Computed values

| formula | space group | theory | result |
|---|---|---|---|
| Pb2NaIO6 | P2_1/c | hybrid DFT (HSE06) | theoretical smallest direct gap 4.42 eV |
| CoZrLiGe | F-43m | hybrid DFT (HSE06) | theoretical smallest direct gap 2.44 eV; theoretical band gap including spin-orbit coupling 1.71 eV |
| AgMoCl6 | R-3 | hybrid DFT (HSE06) | theoretical smallest direct gap 0.82 eV |
| SnMn2F6 | P-31m | hybrid DFT (HSE06) | theoretical smallest direct gap 4.87 eV; theoretical band gap including spin-orbit coupling 4.41 eV |
| ThRb2I2Cl4 | I4/mmm | hybrid DFT (HSE06) | theoretical smallest direct gap 5.04 eV; theoretical band gap including spin-orbit coupling 4.73 eV; theoretical direct band gap with SOC 4.73 eV |
| (BF3)(SOF2)(CF4)2 | P1 | hybrid DFT (HSE06) | theoretical smallest direct gap 7.59 eV |
| ZnGa2SeS3 | P1 | hybrid DFT (HSE06) | theoretical smallest direct gap 3.16 eV; theoretical band gap including spin-orbit coupling 3.13 eV |
| Ba4Sb2Te | Pbam | hybrid DFT (HSE06) | theoretical smallest direct gap 0.66 eV; theoretical band gap including spin-orbit coupling 0.56 eV |